Simulation summary

monoclinic SnPu2Rb2Se6 (C2/m) by r2SCAN+rVV10 -> E_F-referenced center of mass of the occupied Sn 5s partial DOS -7.93 eV, occupation n_5p per Sn atom 1.9, occupation n_4p per Se atom 4.6, E_F-referenced center of mass of the occupied Se 4p partial DOS -2.50 eV